Calculated properties

According to r2SCAN, Ga3PAs2 in Imm2 has a lowest optical phonon at the zone centre (negative if imaginary) of 83.66 cm⁻¹, a mean electronic relative permittivity of 10.73, a mean lattice thermal conductivity at 300 K of 37.89 W/(m K), a mean lattice thermal conductivity at 300 K with a single isotope of each element of 38.80 W/(m K) and a long-wavelength refractive index (mean over directions) of 3.276.
According to PET-OMat-S (machine-learned potential), Ta4Os in I4/m has a shear modulus (Hill average) of 82.91 GPa, a Young's modulus (Hill average) of 221.8 GPa, an elastic constant C11 of 322.3 GPa, an elastic constant C12 of 166.1 GPa, an elastic constant C13 of 183.7 GPa and an elastic constant C33 of 345.4 GPa.
At the PBEsol level, In4PSb3 in R3m (-4.5% biaxial strain in the (0001) plane) (remark: without LO-TO splitting) shows a highest zone-center phonon of 304 cm⁻¹.
According to r²SCAN+rVV10, defect chalcopyrite zinc gallium telluride in I-4 (at a temperature of 600 K) has a frequency below which heat is carried in 100 nm grains (50%) of 39 cm-1 and a frequency below which heat is carried in 100 nm grains (90%) of 72 cm-1.
According to r2SCAN, BaPdPt2Si2 in P-3m1 has an electrons per atom (filled shells, Ba 5p) of 6.0, a band centre from the Fermi level (filled shells, Ba 5p) of -13.57 eV, an electrons per atom (filled shells, Pd 4d) of 9.3, a band centre from the Fermi level (filled shells, Pd 4d) of -3.45 eV, an electrons per atom (filled shells, Pt 5d) of 9.0 and a band centre from the Fermi level (filled shells, Pt 5d) of -4.05 eV.
At the PBEsol level, Sc2Ti2O7 in C2/m shows a bulk modulus of 142 GPa.
According to r²SCAN+U, Mn2NbO3(PO4) in Cm has a nearest neighbours (P–O) of 1.53 Å, a nearest neighbours (Nb–O) of 1.84 Å and a nearest neighbours (Mn–O) of 2.04 Å.
At the r²SCAN+rVV10 level, C3H4LiN7O in P-1 shows an energy above hull of 234 meV/atom, a cohesive energy of 4.62 eV/atom and a density of 1.74 g/cm³.
According to r²SCAN+rVV10, Ag2Br3 in C2/m has a volume of 26 Å³ per atom.
According to r2SCAN, GaAl2As3 in Pmn2_1 has a formation energy of -0.6 eV per atom.
At the r2SCAN level, the SrAu6Ge(10-10) surface in R-3m (9.9 Å thick) shows a density of states within about 0.2 eV of the Fermi level of 0.316 states/eV per atom.
At the HSE06 level, Ba2AlSnS5 in Cmc21 shows a computed least direct gap of 0.61 eV.
At the r2SCAN level, Ca2PoF2 in I4/mmm shows a field gradient Vzz (F) of -0.24 ×10²¹ V/m² and a field gradient's asymmetry (F) of 0.00.
According to r²SCAN+rVV10, Zn3TeSe2 in Cc has a field gradient Vzz (Te) of -2.36 ×10²¹ V/m² and a field gradient's asymmetry (Te) of 0.36.
At the r²SCAN+rVV10 level, Cs2ReIBr5 in I4mm shows a volume of 35 Å³ per atom.
According to r²SCAN+U, the Sr2GaWO6(100) surface in P2_1/c (outermost layer half a layer of Ga, subsurface O) has a moment within spheres of topmost atoms (W) of 0.00 μB.